formula & symmetry & method & remark & result \\
\hline
Ni$_2$MgLi$_2$ & R-3m, rhombohedral & PBEsol & - & density 4.08 g/cm³; energy above competing phases 168 meV/atom; states at Fermi level 0.65 per eV per atom \\
PtNbSi & Pnma, orthorhombic & r2SCAN & - & density 11.52 g/cm³; energy above competing phases -109 meV/atom; cohesive energy 6.44 eV/atom; states at Fermi level 0.50 per eV per atom \\
Ag2Al2TeSe3 & Fmm2 & HSE06 & - & density 5.045 g/cm³; mean distance to the nearest neighbour 2.502 Å; lattice constant a 7.953 Å; lattice constant b 8.172 Å; lattice constant c 12.85 Å; mean distance from Se to its 4 nearest neighbours 2.545 Å \\
Hf3SnO8 & P2 & r2SCAN & - & density 8.90 g/cm³; energy above competing phases 34 meV/atom; cohesive energy 7.04 eV/atom \\
Ti2CP & P63/mmc & r2SCAN & - & density 4.57 g/cm³; energy above competing phases 20 meV/atom; cohesive energy 6.22 eV/atom; states at Fermi level 0.61 per eV per atom \\
Al$_3$Ga$_5$GeO$_{14}$ & C2/m, monoclinic & r2SCAN & - & density 5.13 g/cm³; energy above competing phases 7 meV/atom; cohesive energy 5.43 eV/atom \\
In$_3$CuZr$_5$ & P-62m, hexagonal & r2SCAN & - & density 7.43 g/cm³; energy above competing phases 36 meV/atom; cohesive energy 4.73 eV/atom; states at Fermi level 0.82 per eV per atom \\
amorphous Al$_{0.61}$Ta$_{0.3}$Zr$_{0.09}$O$_{1.845}$ & - & r2SCAN+rVV10 & a learned potential made the glass & density 5.311 g/cm³; Young's modulus 130.180 GPa; mean coordination of the cations 5.171; mean bond length 1.904 Å; formation energy -3.180 eV/atom \\
amorphous Zn$_{0.52}$Si$_{0.3}$W$_{0.18}$O$_{1.66}$ & - & r2SCAN+rVV10 & a learned potential made the glass & density 4.76 g/cm³ \\
NiMo$_9$Si$_6$ & I-42m, tetragonal & r2SCAN & - & density 8.13 g/cm³; energy above competing phases 41 meV/atom; cohesive energy 5.59 eV/atom; states at Fermi level 0.52 per eV per atom \\
amorphous Sn$_{0.77}$In$_{0.11}$Ga$_{0.06}$Zn$_{0.06}$O$_{1.86}$ & - & r2SCAN+rVV10 & a learned potential made the glass & density 6.504 g/cm³; Young's modulus 121.191 GPa; mean coordination of the cations 5.743; mean bond length 2.068 Å; formation energy -1.749 eV/atom \\
Zr$_{15}$SbO$_{32}$ & P1, triclinic & PBE0 & - & density 5.88 g/cm³; energy above competing phases 29 meV/atom \\
amorphous La$_{0.5}$Hf$_{0.4}$Bi$_{0.1}$O$_{1.7}$ & - & r2SCAN+rVV10 & a learned potential made the glass & density 7.66 g/cm³ \\
amorphous Hf95Si5 oxynitride with 50% N & - & r2SCAN+rVV10 & a learned potential made the glass & density 9.96 g/cm³ \\
Ba2NiRuTe6 & P2 & r2SCAN & - & density 6.29 g/cm³; energy above competing phases 65 meV/atom; cohesive energy 3.83 eV/atom; states at Fermi level 0.20 per eV per atom \\
AlTc$_2$V$_3$ & Cmmm, orthorhombic & r2SCAN & - & density 7.54 g/cm³; energy above competing phases 85 meV/atom; cohesive energy 5.38 eV/atom; states at Fermi level 0.84 per eV per atom \\